Simulation summary

Within r2SCAN+rVV10, the HgCdTe$_{2}$(100) [zincblende (110)]/K$_{2}$PtS$_{2}$(001) interface is found to have a work of separation (WoS) of 0.29 J/m2, a shortest interatomic distance across the interface of 3.36 angstrom and an interface dipole of 2.13 eV.

La$_{2}$NTe (Cccm) was studied in r2SCAN+rVV10, where its ratio of bulk modulus to shear modulus equals 1.70, its longitudinal wave speed c$_{L}$ equals 3.72 km/s, its shear-wave speed c$_{s}$ equals 2.14 km/s, its Debye sound velocity v$_{D}$ equals 2.37 km/s, its Debye temperature equals 232 K and its κ$_{ph}$,min equals 0.48 W/mK.

Pt$_{4}$Sn$_{4}$Y$_{3}$ (Immm) was studied in r2SCAN meta-GGA, where its plasma energy equals 3.73 eV, its r.m.s. Fermi speed equals 5.50 ×10⁵ m/s, its ρλ equals 20.5 ×10⁻¹⁶ Ω m², its ħω_p,min equals 2.46 eV, its maximum Drude plasma frequency equals 4.96 eV and its ρλ product along the best axis equals 12.0 ×10⁻¹⁶ Ω m².

Within r2SCAN meta-GGA, BeZn3Te4 (R3m) (+6.75% shear strain between [1-100] and [0001]) is found to have a min. optical phonon freq. at Γ (imag. as negative) of 35.11 cm^-1, a mean clamped-ion dielectric constant of 7.618 and a n$_{∞}$ (orientational average) of 2.760.

chalcopyrite MgP$_{2}$Sn (under uniaxial strain of +1.2% in the [110] direction) was studied in DFT (PBEsol) (remark: without LO-TO splitting), where its highest phonon wavenumber at q = 0 (without LO–TO splitting) equals 356 cm^-1.

Within r2SCAN+rVV10, the HfN(100)/HfO$_{2}$(010) [Pbca] interface is found to have a shortest interatomic distance across the interface of 2.06 angstrom and an interface dipole of -1.59 eV.

Within r2SCAN meta-GGA, Nb$_{2}$Ni$_{12}$P$_{7}$ (P$\bar{6}$) is found to have an absorption cross section per unit volume of a small sphere in water from 400 to 700 nm of 14 μm²/μm³ and an absorption cross section per unit volume of a small sphere in water from 700 to 1350 nm of 4.7 μm²/μm³.

L12 AlPt$_{3}$ (-2.4% biaxial strain parallel to (001)) was studied in r2SCAN meta-GGA, where its near-Fermi-level density of states (DOS, window half-width ≈ 0.2 eV) equals 0.632 states/eV per atom, its mean magnitude of the group velocity on the Fermi surface equals 4.091 10⁵ m/s and its mean in-plane stress σ$_{∥}$ (positive = tensile) equals -9.958 GPa.

Nd$_{2}$O$_{3}$(0001) deposited on Ba$_{3}$P$_{2}$O$_{8}$(0001) was studied in r2SCAN+rVV10 with HSE06 band edges (remark: 4f levels left out), where its hole barrier from the film into the substrate equals 0.232 eV and its electron barrier from the substrate into the film equals -1.55 eV.

Within r2SCAN meta-GGA, Bi$_{2}$Ge$_{3}$O$_{9}$ (P6$_{3}$/m) is found to have a bulk modulus B$_{0}$ of 50 GPa.

BaAg2TiS4 (I222) was studied in r2SCAN meta-GGA, where its electron–LO-phonon coupling constant α$_{e}$ equals 2.07, its polaron binding energy E$_{pol}$ (electron) equals 44 meV, its e⁻ polaron eff. mass equals 1.4 m0, its hole–LO-phonon Fröhlich coupling α$_{h}$ equals 1.22, its polaron binding energy E$_{p}$ (holes) equals 26 meV and its polaron effective mass m$_{p}$* (holes) equals 0.45 m0.

Within DSH, CaLi$_{2}$Sb$_{2}$Zn (P$\bar{4}$m2) is found to have a calculated direct band gap of 1.271 eV.